Calculated properties

| crystal | symmetry | case | functional | Tr(κ<sub>L</sub>)/3 at 100 K from DFT (r2SCAN) and the Boltzmann transport equation [W/(m K)] | smallest principal value of the lattice thermal conductivity tensor at 100 K from the Boltzmann transport equation with r²SCAN [W/(m K)] | ratio of maximum to minimum directional lattice thermal conductivity at 100 K from the Boltzmann transport equation with the r2SCAN functional | mean fractional phonon linewidth at T = 100 K from r²SCAN Boltzmann transport calculations [%] | ratio of coherence conductivity κ<sub>c</sub> to total lattice thermal conductivity κ<sub>L</sub> at 100 K (BTE with the r2SCAN functional) [%] |
|---|---|---|---|---|---|---|---|---|
| Ba4Ta2O9 | P321 | temperature: 100 | Boltzmann equation in r²SCAN | 3.95 | 3.79 | 1.13 | 0.93 | 4.89 |